DFT results

| Crystal | Symmetry | System | lab value | Theory | Remark | Result |
|---|---|---|---|---|---|---|
| Mg₂Sc₂O₅ | Cmcm | - | - | DFT-r2SCAN | - | density 3.89 g/cm³; cohesive energy 6.24 eV/atom |
| ZrTa₂C₃ | P3̄m1 | - | - | DFT-PBEsol | - | density 11.81 g/cm³; energy above competing phases 1 meV/atom; states at Fermi level 0.28 per eV per atom |
| Co11PdGa24 | I4/mmm | - | - | DFT-r2SCAN | - | density 7.53 g/cm³; energy above competing phases 21 meV/atom; cohesive energy 3.66 eV/atom; states at Fermi level 0.46 per eV per atom |
| BaLaF₅ | P4/nmm | - | - | DFT-r2SCAN | - | density 5.67 g/cm³; energy above competing phases 17 meV/atom; cohesive energy 5.84 eV/atom |
| non-crystalline Ge₃₂As₂₈Se₂₄.₈Te₁₅.₂ | - | - | - | a learned potential | - | density 4.760 g/cm³; number density 34.456 atoms/nm³; mean coordination 2.970 |
| ZrFe | Cmcm | - | - | DFT-r2SCAN | - | density 6.97 g/cm³; energy above competing phases 171 meV/atom; cohesive energy 5.16 eV/atom; states at Fermi level 0.94 per eV per atom |
| La₃Mg₄Sn₄ | Immm | - | - | DFT-r2SCAN | - | density 5.38 g/cm³ |
| LuGa₃O₆ | R3 | - | - | DFT-r2SCAN | - | density 7.58 g/cm³; energy above competing phases 95 meV/atom; cohesive energy 5.45 eV/atom |
| HfSi₂O₆ | C2/c | - | - | DFT-r2SCAN | - | density 4.82 g/cm³; energy above competing phases 50 meV/atom; cohesive energy 6.90 eV/atom |
| NaErF4 | I41/amd | - | - | DFT-r2SCAN | - | density 5.83 g/cm³; energy above competing phases 21 meV/atom |
| CGe2 | I41/amd | - | - | DFT-r2SCAN | - | density 5.724 g/cm³; mean distance to the nearest neighbour 2.053 Å; lattice constant a 3.480 Å; lattice constant c 15.07 Å; mean distance from the C site to its 4 nearest neighbours 2.053 Å |
| GaIn₃N₄ | R3̄m | - | - | DFT-r2SCAN | - | density 8.232 g/cm³; mean distance to the nearest neighbour 2.263 Å; lattice constant a 3.222 Å; lattice constant c 31.65 Å; mean distance from the In site to its 6 nearest neighbours 2.311 Å |
| Y₃Cu₂Ga₃ | Cmcm | - | - | DFT-r2SCAN | - | density 6.24 g/cm³; energy above competing phases 17 meV/atom; cohesive energy 4.19 eV/atom; states at Fermi level 0.52 per eV per atom |
| a-Co₆₂Zr₁₇Fe₁₄Ni₇ | - | - | - | DFT-r2SCAN | a learned potential made the glass | density 8.22 g/cm³ |
| KClF₂ | P6₃/mmc | - | - | DFT-HSE06 | - | density 2.000 g/cm³; mean distance to the nearest neighbour 2.062 Å; lattice constant a 4.317 Å; lattice constant c 11.58 Å; mean distance from the K site to its 6 nearest neighbours 2.703 Å |
| non-crystalline Ge₂₈Se₇₂ | - | - | - | r²SCAN+rVV10 | a learned potential made the glass | density 4.188 g/cm³; Young's modulus 14.617 GPa; mean coordination 2.563; mean bond length 2.378 Å; formation energy -0.169 eV/atom |
| CsKSr₂Mg₈Al₆Si₂N₁₆ | P2/m | - | - | DFT-r2SCAN | - | density 3.62 g/cm³; energy above competing phases 45 meV/atom; cohesive energy 4.69 eV/atom |
| SrCaRuGa | Pm | - | - | DFT-r2SCAN | - | density 3.979 g/cm³; mean distance to the nearest neighbour 2.804 Å; mean distance from Sr to its 6 nearest neighbours 3.228 Å; mean distance from Ca to its 6 nearest neighbours 3.110 Å |
| LuY₄Co₄Al₃ | Cmcm | - | - | DFT-r2SCAN | - | density 5.92 g/cm³; energy above competing phases 37 meV/atom; cohesive energy 4.50 eV/atom; states at Fermi level 0.62 per eV per atom |
| SbP | Fm3̄m | - | - | DFT-r2SCAN | - | density 5.76 g/cm³; energy above competing phases 162 meV/atom; states at Fermi level 0.31 per eV per atom |
| NdCoO₃ | R3̄c | ISPIN = 1 | NdCoO3 (perovskite, Pnma): density = 7.738 g/cm³ (from unit-cell volume) | r²SCAN+U | - | density 7.79 g/cm³ |
| La₂VTe₅ | P2₁/m | - | - | r²SCAN+rVV10 | - | density 6.50 g/cm³; energy above competing phases 62 meV/atom; cohesive energy 4.57 eV/atom |
| non-crystalline 54.5Nb₂O₅-10.7Ta₂O₅-13.2ZnO-21.5TeO₂ (mol%) | - | - | - | r²SCAN+rVV10 | a learned potential made the glass | density 4.97 g/cm³ |
| Cs₄Ca₂Cl₄I₃Br | Amm2 | - | - | DFT-HSE06 | - | density 3.491 g/cm³; mean distance to the nearest neighbour 3.135 Å; lattice constant a 7.770 Å; lattice constant b 7.771 Å; lattice constant c 19.13 Å; mean distance from I to its nearest neighbour 3.157 Å |